r²SCAN predicts that Cs4Li3F7 in P321 has an electronic permittivity by r2SCAN of 1.97. GGA-PBE predicts that K2TiReO6 in Fm-3m has a volume of 12 Å³/atom. PET-MAD-S 1.6+D3(BJ) (machine-learned potential) gives a (001)-oriented surface of rocksalt AgCl in Fm-3m (8.4 Å thick film) a surface energy of 0.4 J/m2. SevenNet-l3i5 (machine-learned potential) predicts that ZrNbC in R3m has an elastic constant C44 of 30.24 GPa, a Poisson's ratio (Hill average) of 0.344, a longitudinal speed of sound in a polycrystal of 5.658 km/s, a transverse speed of sound in a polycrystal of 2.758 km/s and an elastic Debye temperature of 367.4 K.